Calculated properties

We ran MS0 on La2RhNiB2N2 in P-4m2, tetragonal and found that its unit cell volume is 106.7 Å³ and its number of formula units Z is 1. When NpGa2 in Fd-3m is calculated with PBEsol, the unit cell volume is 435.9 Å³ and the number of formula units Z is 8. When Rb2Na2MgCd3Bi4 in Fmm2 is calculated with r2SCAN, the unit cell volume is 1641 Å³ and the number of atoms in the cell is 48. When BaIrRhO6 in P312, trigonal is calculated with r2SCAN, the unit cell volume (9 atoms) is 134.1 Å³ and the volume per atom is 14.90 Å³. We ran PBE on CsCl-type iron monoaluminide and found that its unit cell volume (Z = 1) is 23.70 Å³ and its volume per atom is 11.85 Å³. When YCuThTe4 in P2/m is calculated with r2SCAN+D4, the unit cell volume is 461.9 Å³ and the number of formula units Z is 2. When Li3In2AlTe6 in I-42d, tetragonal is calculated with r2SCAN, the unit cell volume (48 atoms) is 1550 Å³. When Cd4ZnO5 in Cmc2_1, orthorhombic is calculated with r2SCAN+rVV10, the unit cell volume (40 atoms) is 508.0 Å³.